Calculated properties

We ran r²SCAN, harmonic, at constant volume on Cs2PoSeS (Imm2, no. 44) and found that its Cv (r2SCAN, harmonic, T = 298 K) is 122.0 J/(mol K).
When CaAl2Si2-type BaCd2As2 is calculated with PET-OMAD-S (machine-learned potential), the entropy S at T = 298.15 K is 218.70 J/(mol K).
We ran PET-OMAD-S (machine-learned potential) on the indium aluminum nitride InAlN2 (P3m1, no. 156) and found that its softest optical mode frequency at q = 0 (negative if unstable) is 136.7 cm-1, its linear CTE α_avg (300 K) is 3.118 ×10⁻⁶ K⁻¹, its linear thermal expansion coefficient perpendicular to the c axis at room temperature is 3.787 ×10⁻⁶ K⁻¹, its αc at room temperature is 1.781 ×10⁻⁶ K⁻¹, its Grüneisen parameter at room temperature is 0.647 and its Cp at room temperature is 71.64 J/(mol K).
When RhBe3 intermetallic (P6_3/mmc, no. 194) (temperature: 300) is calculated with self-consistent phonons (a learned potential corrected by PBEsol, on DFT's structure as the potential relaxed it when warm), the S_vib(300 K) from SCPH with a PBEsol-corrected MLIP is 68.0 J/(mol K).
We ran PBEsol, harmonic, at constant volume on T′-phase Eu2CuO4 and found that its harmonic lattice specific heat at 298 K computed with the PBEsol functional is 148.4 J/(mol K).
We ran PBEsol, harmonic, at constant volume on phosphorus oxynitride (PON) (I-4m2, no. 119) and found that its harmonic lattice specific heat at 298 K computed with the PBEsol functional is 42.3 J/(mol K).
We ran PBEsol on CrB-type calcium monosilicide (CaSi) and found that its softest optical mode frequency at q = 0 (negative if unstable) is 151.1 cm-1, its linear CTE α_avg (300 K) is 12.77 ×10⁻⁶ K⁻¹, its Grüneisen parameter at room temperature is 1.303, its Cp at room temperature is 46.92 J/(mol K) and its entropy S at T = 298.15 K is 56.14 J/(mol K). Experiment gives CaSi (Cmcm) a heat capacity of 46.42 J/(mol K) (orthorhombic, 298.15 K) and a standard entropy of 45.2 J/(mol K) (orthorhombic, 298 K).
We ran a learned potential, harmonic, at constant volume, on a structure that the potential relaxed and DFT didn't on the gadolinium iridium hydride GdIrH2 (Cmcm, no. 63) (element: H) and found that its MLIP harmonic CV(298 K) is 56.4 J/(mol K).
When B4P3N (Cm) is calculated with PBEsol, the linear CTE α_avg (300 K) is 4.505 ×10⁻⁶ K⁻¹, the Grüneisen parameter at room temperature is 1.103, the Cp at room temperature is 114.16 J/(mol K) and the entropy S at T = 298.15 K is 76.480 J/(mol K).
We ran a learned potential, quasi-harmonic to first order, at constant pressure, on a structure that the potential relaxed and DFT didn't on the magnesium tin fluoride MgSn2F6 (C2/c, no. 15) and found that its Cp at room temperature (MLIP) is 196.2 J/(mol K).
When the beryllium gallium rhenium oxide BeGaReO6 (P2_1, no. 4) is calculated with a learned potential, harmonic, at constant volume, on a structure that the potential relaxed and DFT didn't, the MLIP harmonic CV(298 K) is 152.1 J/(mol K).
We ran PBEsol on O3-NaTiO2 and found that its entropy S at T = 298.15 K is 79.28 J/(mol K).